Simulation summary

Q: What does r2SCAN+rVV10 give for Rb₂LiYbCl₆ [Fm-3m, No. 225]?
A: The me* is 30.00 mₑ.

Task: estimate the r2SCAN meta-GGA result for BaCe₂FeS₅(101) [I4/mcm, No. 140] (terminated by 1.5 S (out of 2 S) over Ce, from the bulk band edges).
Answer: surface IP 4.73 eV

Task: estimate the r2SCAN+U result for VH₂P₃O₁₀ [P2₁/c, No. 14].
Answer: elastic stiffness constant C11 73.3 GPa, elastic stiffness constant C12 21.4 GPa, elastic stiffness constant C13 8.5 GPa, elastic stiffness constant C22 82.8 GPa, elastic stiffness constant C23 15.7 GPa and elastic stiffness constant C33 68.3 GPa

Task: estimate the r2SCAN meta-GGA result for ScPtCuSn [F-43m, No. 216].
Answer: CIE L* 80, CIE 1976 a* coordinate 3, CIELAB b* 16 and CIELAB chroma 16

Task: estimate the r2SCAN meta-GGA result for schiavinatoite (NbBO₄).
Answer: band-gap shift per unit pressure 23.4 meV/GPa, computed volumetric deformation potential of the energy gap -6.40 eV, computed direct-gap volume deformation potential aV -6.05 eV and bulk modulus 273 GPa

Task: estimate the r2SCAN meta-GGA result for LaAgSi [I4₁md, No. 109] ((001) in-plane biaxial strain of -2.4%).
Answer: frequency of the lowest Γ-point optical mode (negative values denote imaginary frequencies) 74.71 cm-1

Task: estimate the r2SCAN meta-GGA result for WRu7 [P-6m2].
Answer: bare Drude plasma energy 5.96 eV, smallest principal value of unscreened ħω_p 5.72 eV, position of the lowest plasmon resonance 10.91 eV, Q_LSP (−ε′/ε″) at 633 nm 0.02, solar absorptance αs (opaque) 30 % and visible transmittance T_vis at a film thickness of 10 nm 7 %

Q: What does r2SCAN meta-GGA give for ordered Ta₀.₈Nb₀.₂W [P4/mmm, No. 123]?
A: The bulk modulus K is 253 GPa.

Q: What does r2SCAN meta-GGA give for the (01-12) surface of LaWN3 [R3c] (remark: may be polar)?
A: The γ_surf is 1.70 J/m^2.

In experiments on CuBC4N4 (P-43m), the density is 1.849 g/cm³ (from X-ray cell).
Q: What does r2SCAN meta-GGA give for CuBC₄N₄ [P-43m, No. 215]?
A: The convex hull distance ΔE_hull is 492 meV/atom, the cohesive energy is 5.76 eV per atom and the crystallographic density Dx is 1.90 g cm⁻³.

Task: estimate the vdW-DF3-opt1 result for ordered Ga₀.₂₅Sc₀.₂₅Al₀.₅N [I-4m2, No. 119].
Answer: computed bandgap energy 1.22 eV

Q: What does HSE06+D3 give for C₂₂H₁₇N [C2, No. 5]?
A: The a-axis length is 11.13 Å, the b lattice parameter is 11.66 Å, the unit cell dimension c is 5.903 Å, the crystallographic density Dx is 1.282 g cm⁻³, the avg. NN distance rNN is 1.128 Å and the interaxial angle β in the conventional cell is 92.83 degrees.

Task: estimate the r2SCAN+rVV10 result for the (110) surface of AuSn3Se2 [I4/mmm] (ending in AuSn3Se2 over AuSn3Se2).
Answer: electron work function 4.17 eV

Task: estimate the r2SCAN meta-GGA result for CaBe₂P₂ [P-3m1, No. 164] (temp. 600 K).
Answer: median free path of the heat carriers 13 nm, median heat-carrier speed 3.7 km/s and median lifetime of heat-carrying phonons 3.5 ps

Task: estimate the DFT-LDA result for neutral gallium on the indium site (site 1 of 3) in Sc₂In₃GaN₆ [P3m1, No. 156] (36-atom simulation cell, with respect to the elemental phases) (remark: doubtful: it includes the strain energy of another functional's geometry).
Answer: defect formation enthalpy ΔHf -0.19 eV

Q: What does r2SCAN meta-GGA give for GdOCl [P4/nmm, No. 129]?
A: The modulus of rigidity (G) is 39 GPa and the Young modulus is 102 GPa.

Q: What does r2SCAN meta-GGA give for Hf₂Mn₂In [Cmmm, No. 65]?
A: The smallest manganese–manganese separation d_min is 2.62 Å, the minimum manganese–indium bond distance d_min is 2.73 Å and the minimum hafnium–manganese bond distance d_min is 2.83 Å.

Task: estimate the r2SCAN with HSE06 band edges result for Zr on La's site in La4SiO8 [Pnma] (site 4c at 0.01 0.25 0.01).
Answer: luminescence band width at room temperature for capture of a hole by the defect with charge 0 0.60 eV

Task: estimate the r2SCAN meta-GGA result for NbVAu [P-1].
Answer: bulk modulus K 156 GPa

Q: What does r2SCAN meta-GGA give for Ca₄SiN₄(10-1) [P2₁/c, No. 14] (terminated by Ca over Ca and 2 N, from the bulk band edges)?
A: The E_vac − E_CBM is 0.84 eV.

Task: estimate the r2SCAN meta-GGA result for SrNiAl₉ [P6₃/mmc, No. 194].
Answer: absorptive part of the interband relative permittivity at 3 eV 17 and absorptive part of the interband relative permittivity at 5 eV 4.2

Q: What does r2SCAN+rVV10 give for PtTe3 [R-3m]?
A: The volume is 25.7 Å3/atom.

Q: What does r2SCAN+rVV10 shifted to the HSE06 gap give for C₁₂H₃₂Au₂Cl₈N₂O₆ [P-1, No. 2]?
A: The computed offset of the absorption onset above the band gap is 0.06 eV, the photon energy hν at the 10 per micron onset of direct absorption is 4.06 eV, the optical absorption coefficient for vertical transitions at a wavelength of 589 nm is 0.00 per μm and the ideal solar conversion efficiency of a 0.5 micron thick PV cell without phonon-assisted absorption is 7.4 %.

Task: estimate the r2SCAN meta-GGA result for Ta₃CrAl₂C [Fd-3m, No. 227].
Answer: Ta 5d partial density of states at the Fermi level per eV per Ta atom 0.34, Cr 3d partial density of states at the Fermi level per eV per Cr atom 0.63, Al 3p partial density of states at the Fermi level per eV per Al atom 0.097 and C 2p partial density of states at the Fermi level per eV per C atom 0.053

Task: estimate the r2SCAN meta-GGA result for Hf2NiRh [P21/m].
Answer: Vzz(Ni) 2.72 ×10²¹ V/m², asymmetry parameter of the electric field gradient at Ni 0.12, Ni quadrupolar coupling constant CQ (absolute value) 10.6 MHz, highest Ni NQR frequency 5.34 MHz, Vzz(Rh) 7.63 ×10²¹ V/m² and asymmetry parameter of the electric field gradient at Rh 0.19

Q: What does HSE06 + SOC give for Ca2Pd2Ge [Fdd2]?
A: The intrinsic σ/τ along the a axis at room temperature is 35 ×10¹⁸ per Ω m s, the intrinsic σ/τ along the a axis at 600 K is 52 ×10¹⁸ per Ω m s, the intrinsic σ/τ along the a axis at 900 K is 69 ×10¹⁸ per Ω m s, the undoped conductivity σ along lattice vector b divided by scattering time τ at room temperature is 73 ×10¹⁸ per Ω m s, the undoped conductivity σ along lattice vector b divided by scattering time τ at 600 K is 86 ×10¹⁸ per Ω m s and the undoped conductivity σ along lattice vector b divided by scattering time τ at 900 K is 100 ×10¹⁸ per Ω m s.

Task: estimate the r2SCAN meta-GGA result for YAgSeS [P3m1, No. 156] (remark: without LO-TO splitting).
Answer: top zone-centre optical mode 326 cm-1

Q: What does r2SCAN with HSE06 band edges give for an interstitial hydrogen atom in Li₇NbO₆ [R3, No. 146] (in the growth limit that most favours this defect) (remark: further charges may be stable; The perfect crystal gains by a distortion that a defect or a carrier set off in another calculation, so it is probably unstable at 0 K, and these numbers are for the undistorted form)?
A: The energy of formation for net charge +1 with the electron chemical potential at the VBM is -2.59 eV, the energy of formation for net charge 0 with the electron chemical potential at the VBM is 1.75 eV and the energy of formation for net charge -1 with the electron chemical potential at the VBM is 5.97 eV.

As measured, CdS (phase not stated) has a surface ionisation energy of 6.7 eV (single crystal, (110) face, 1x1 surface).
Q: What does r2SCAN+rVV10 give for the (110) surface of zinc-blende CdS [F-43m]?
A: The surface IP is 6.27 eV.

Task: estimate the r2SCAN+rVV10 result for the (0001) surface of 2H-MoSe2 [P63/mmc].
Answer: surface electron affinity (semilocal DFT) 4.19 eV and surface IE (semilocal DFT) 5.18 eV

Q: What does r2SCAN+rVV10 give for non-crystalline GeAsTe (atomic ratio Ge:As:Te = 27:19:54) (remark: a learned potential made the glass; its conductivities tend to be high)?
A: The Cahill minimum lattice thermal conductivity at room temperature is 0.27 W/(m·K), the high-temperature minimum thermal conductivity (Cahill model) is 0.27 W/(m·K), the speed of sound (longitudinal) is 2.34 km/s and the transverse sound speed cT is 1.28 km/s.

Task: estimate the r2SCAN+rVV10 result for Pm-3m LaPd3(100) on Pm-3m TiRu(110), fit 2.
Answer: separation work 3.84 J/m^2, minimum atom–atom distance between film and substrate 2.61 Å and contact potential difference Φ(LaPd₃) − Φ(TiRu) 0.169 eV